crystal, space group, case, theory, remark, maximum zone-center phonon frequency (no LO-TO splitting) [cm^-1]
rhombohedral Cd2HgBe2S5, R3m, -, MACE-MPA-0 (machine-learned potential), without LO-TO splitting, 585
orthorhombic SiGe11, C222, -, SevenNet-0 (machine-learned potential), without LO-TO splitting, 293
orthorhombic SrAu2GaSn, Imm2, -, r²SCAN, without LO-TO splitting, 208
trigonal ordered Ta0.5Nb1.5CP, P3m1, -, GGA-PBEsol, without LO-TO splitting, 637
hexagonal CsAcTe2, P63/mmc, -, r²SCAN, without LO-TO splitting, 134
tetragonal CaAgSeF, P4/nmm, -, r²SCAN, without LO-TO splitting, 310
orthorhombic ordered Cd0.2Mg0.8S0.4Se0.6, Imm2, -, GGA-PBEsol, without LO-TO splitting, 354
cubic AgSc5S8, F-43m, -, r²SCAN, without LO-TO splitting, 374
hexagonal Zr3IrNi2Zn3, P-62m, -, GGA-PBEsol, without LO-TO splitting, 248
hexagonal PtNi5, P-6m2, -0.75% biaxial strain parallel to (0001), r²SCAN, "doubtful: the run may have ended in a false, metastable or unconverged electronic or spin state; without LO-TO splitting", 266
Ta2Ni2Sn, Cmmm, -, PET-OMat-S (machine-learned potential), without LO-TO splitting, 284
monoclinic ordered Ga0.75Al0.25Sb, Pm, -, PET-OMat-S+D3(BJ) (machine-learned potential), without LO-TO splitting, 316